Simulation summary

ThCr2Si2-type Co2LaSi2 [I4/mmm, #139] by r2SCAN → density of states at the Fermi energy 0.58 per eV per atom
Ga3Y [R-3m, #166] by r2SCAN → (ρλ)_max (worst transport axis) 25.6 ×10⁻¹⁶ Ω m²
CuYOS [P4/nmm, #129], holes by r2SCAN + spin-orbit coupling → maximum PF/τ at 300 K 13 ×10¹⁰ W/(m K² s), maximum PF/τ at 600 K 27 ×10¹⁰ W/(m K² s), maximum PF/τ at 900 K 38 ×10¹⁰ W/(m K² s)
NbS8P2 [Cmce, #64], (111) surface, top layer S, then 2 S, from the bulk band edges by HSE06 → surface ionisation energy 6.10 eV
Pd12ScY3 [P4/mmm, #123] by r2SCAN → absorptive part of the interband relative permittivity at 0.5 eV 2.9, absorptive part of the interband relative permittivity at 0.75 eV 1.7, absorptive part of the interband relative permittivity at 1 eV 8.9, absorptive part of the interband relative permittivity at 1.25 eV 9.8, absorptive part of the interband relative permittivity at 1.5 eV 7.4, absorptive part of the interband relative permittivity at 2 eV 16
Al3CuCo3 [R3m, #160] by EAM (force field) (remark: doubtful: it relaxed to a cell whose proportions differ from the given one's by over 8%) → atomic volume 13.4 A^3/atom
cubic zirconium mononitride, under biaxial strain of -2.4% in the (111) plane by AM05 → lowest Γ-point phonon frequency excluding acoustic modes (imaginary reported as negative) 520.1 cm-1
RuLa2 [Pnma, #62] by r2SCAN → stiffness coefficient c44 22.5 GPa, stiffness coefficient c55 15.7 GPa, stiffness coefficient c66 24.4 GPa
Mn3Er2Si5 [P4/mnc, #128] by r2SCAN → nearest-neighbour Mn–Si distance 2.37 Å, nearest-neighbour Er–Si distance 2.76 Å
MnAl4 [Im-3m] by PBEsol → atomic volume 17.3 A^3/atom
MgTi2C [R3m] by vdW-DF2 → density of electronic states g(E) within roughly 0.2 eV on either side of the Fermi level 0.747 states/eV per atom, average v_F 2.622 10⁵ m/s
MgCo3B2 [P6/mmm] by r2SCAN → bandwidth of hyperbolic dispersion 0.00 eV, mean imaginary part of the interband dielectric function from 800 to 2500 nm 26